According to r²SCAN, Mg$_3$CdS$_4$ (P$\bar{4}$3m) (uniaxial strain ∥ [001]: -0.75%) has a lowest zone-centre optic mode frequency (negative when imaginary) of 82.52 cm⁻¹, a κ$_l$,avg (300 K) of 12.43 W/mK, a lattice thermal conductivity κ$_⊥$ (normal to c) at 300 K of 12.44 W/mK, a c-axis phonon thermal conductivity κ$_{ph}$ at T = 300 K of 12.43 W/mK and an average κ$_L$ at 300 K (isotopically pure) of 12.87 W/mK.

According to r²SCAN, BaAg$_2$Br$_8$ (I422) (remark: doubtful: it relaxed to a cell whose proportions differ from the given one's by over 8%) has a lowest zone-centre optic mode frequency (negative when imaginary) of 30.55 cm⁻¹.

According to r²SCAN, Al in place of Si at the interface of PtSi(110) on Si(111) (1.3×10¹⁴ per cm²) (remark: an idealized interface; this method failed its lab check) has a substitutional impurity energy in the bulk of the silicon, referenced to the principal interfacial site of 1.93 eV, an energy for Si-site substitution in the sixth atomic plane of Si with respect to the main interfacial site of 1.84 eV, a solute energy relative to the main interface site (Si site, third atomic layer on the Si side) of 1.63 eV, an energy of the substitutional solute in the first atomic layer on the Si side, relative to the primary interface site of 1.12 eV, a ΔE vs. main interface site (Si site, PtSi atomic layer 1) of 0.13 eV and an energy difference (Si site in the 3rd atomic plane of PtSi minus main interface site) of 0.00 eV.

According to PET-OMAD-S (machine-learned potential), Ca2Zn2SiAl (P-6m2) (remark: without LO-TO splitting) has a highest-frequency Γ mode without LO–TO splitting of 304 cm⁻¹.

According to r²SCAN, Nb$_4$AlC$_3$ MAX phase (T/K = 300) has a frequency below which phonons contribute 50% of κ$_L$ of 178 cm⁻¹ and a frequency below which phonons contribute 90% of κ$_L$ of 230 cm⁻¹.

According to HSE06, CsAg (Fm$\bar{3}$m) has a calculated band gap E$_g$ of 1.24 eV.

According to PET-OMat-S (machine-learned potential), V5Al (Cmmm) (at 20 GPa) has a lowest zone-centre optic mode frequency (negative when imaginary) of 166.4 cm⁻¹.

According to HSE06, Pb$_2$MgZnS$_4$ (Pmm2) (in the Pb$_2$MgSnS$_4$ lattice) has a calculated direct gap E$_g$,dir of 1.613 eV.